First-principles data

Pd2Ga3 (P-3m1) by WC -> unit cell volume 80.89 Å³, number of formula units Z 1
Y5Fe8Ni2 (I-4) by GGA-PBE -> unit cell volume (Z = 4) 963.0 Å³
EuH2 (Pnma) by r2SCAN+rVV10 -> unit cell volume 157.2 Å³, number of formula units Z 4
YPdGaO4 (I4mm) by MACE-MPA-0 (machine-learned potential) -> unit cell volume (Z = 2) 179.4 Å³
Y4InN3 (P63/mmc) by r²SCAN -> unit cell volume 286.2 Å³, number of formula units Z 2
YInN2 (P4/mmm) by GGA-PBEsol -> unit cell volume 54.24 Å³, number of formula units Z 1
Nb4Fe2NiPtSn4 (I-4) by AM05 -> unit cell volume (Z = 2) 431.0 Å³
Ga2TeSe (Cm) by PBE+D3(BJ) -> unit cell volume 654.5 Å³, number of formula units Z 6
CuAl4 (Immm) by PET-MAD-S 1.6 (machine-learned potential) -> unit cell volume 148.5 Å³, number of formula units Z 2
HfZrTiPd4As4 (Pm) by r²SCAN -> unit cell volume 193.1 Å³, number of atoms in the cell 11, volume per atom 17.55 Å³
cubic perovskite PbZrO3 by r²SCAN -> unit cell volume 71.97 Å³, number of atoms in the cell 5
MgSnSb2 (P-4m2) by r2SCAN+rVV10 -> unit cell volume 136.9 Å³, number of atoms in the cell 4
LaRu2AlInB (P4mm) by r²SCAN -> unit cell volume 106.4 Å³, number of atoms in the cell 6, volume per atom 17.74 Å³
sylvite (KCl) by GGA-PBEsol -> unit cell volume (Z = 4) 243.8 Å³
Ru2Cu3Al3 (P-6m2) by GGA-PBE -> unit cell volume (8 atoms) 117.4 Å³
HfCo5NiGe6 (Cmm2) by r²SCAN (remark: doubtful: the run may have ended in a false, metastable or unconverged electronic or spin state) -> unit cell volume (26 atoms) 338.8 Å³, volume per atom 13.03 Å³